Ca8Mg2Rh (space group C2/m) | r2SCAN | imaginary part of the interband dielectric function at 0.5 eV: 95 | imaginary part of the interband dielectric function at 0.75 eV: 42 | imaginary part of the interband dielectric function at 1 eV: 22 | imaginary part of the interband dielectric function at 1.25 eV: 14 | imaginary part of the interband dielectric function at 1.5 eV: 8.9 | imaginary part of the interband dielectric function at 2 eV: 6.5
CsSbSe2(0 1 0) surface (space group P2_1/c), top layer half a layer of Se, then Sb, Se, Cs, Cs, Se, Sb, 2 Se and Sb, from the bulk band edges | HSE06 | surface ionization energy: 5.9 eV
In3AlSb4 (space group P-43m) | r2SCAN + spin-orbit coupling (remark: The undoped crystal's own electrons and holes change the coefficient by 10 μV/K or more up to 10¹⁸ per cm³ at 600 K and up to 10¹⁹ at 900 K, and the second set's often at heavier doping and lower temperature too. Those values, of which some even have their sign reversed, hang on the gap, and on giving electrons and holes the same relaxation time. r2SCAN usually makes a gap too narrow. HSE06 gives these bands a gap of 0.60 eV) | intrinsic thermopower at 300 K: -513 μV/K | intrinsic thermopower at 600 K: -250 μV/K | intrinsic thermopower at 900 K: -186 μV/K
BaYPt2Zn2 (space group P-3m1) | r2SCAN | Ba 5d partial density of states at the Fermi level per eV per Ba atom: 0.74 | Y 4d partial density of states at the Fermi level per eV per Y atom: 1.11 | Pt 5d partial density of states at the Fermi level per eV per Pt atom: 0.16 | Zn 3d partial density of states at the Fermi level per eV per Zn atom: 0.008
Ag4CdCl8 (space group R-3) | r2SCAN+rVV10 | volume per atom: 24 Å³/atom
NbTcP2 (space group P-6m2) | r2SCAN | calculated bandgap: 0.0 eV
Ca3SbP (space group Pmmn) | HSE06 | calculated bandgap: 1.3 eV
cubic Co2MnSi(111)/rhombohedral cadmium chloride (0001) stack | r2SCAN+rVV10 | shortest interfacial contact distance: 2.49 Å | interfacial dipole shift: 0.0309 eV